[HSE] F as an interstitial at the interface of Al0.5Ga0.5As on GaAs(001), 1.56×10¹⁴ per cm²: interstitial energy in the GaAs interior with respect to the main interface site = 0.87 eV, relative energy of the interface interstitial (main interface site as zero) = 0.00 eV, interstitial energy in the Al0.5Ga0.5As interior with respect to the main interface site = 0.06 eV
[HSE] interfacial boron impurity on silicon lattice sites, epitaxial NiSi2(111) on Si(111), type A, 1.95×10¹⁴ per cm² (remark: a lone dopant may differ; an idealized interface; the same calculation in r2SCAN failed its lab check): relative energy E_rel on an interior Si lattice site (main interface site taken as zero) = 0.37 eV, energy for Si-site substitution in the third atomic layer of Si with respect to the main interfacial site = 0.19 eV, E_rel (substitutional, Si atomic layer 2, main interface site = 0) = 0.00 eV, energy difference ΔE for Si-site substitution in the first Si atomic layer, measured from the main interface site = -0.01 eV, site energy when replacing silicon in the interior of NiSi2, with the main interface site taken as zero = 0.59 eV